Simulation summary

| formula | space group | functional | result |
|---|---|---|---|
| Nb2CTi | R-3m | SevenNet-0 (machine-learned potential) | unit cell volume (hexagonal axes) 180.7 Å³; number of atoms in the cell 12 |
| Co1 K1 O3 Rb1 | P2_1/m | r2SCAN+U | volume of the conventional unit cell 226.4 Å³; number of atoms in the cell 12 |
| Nb1 Np1 O6 Rb2 | Fm-3m | DFT-r2SCAN | unit cell volume (40 atoms) 582.0 Å³; volume per atom 14.55 Å³ |
| Si2 Ti1 V1 | Pmc2_1 | TPSS | unit cell volume (8 atoms) 109.9 Å³ |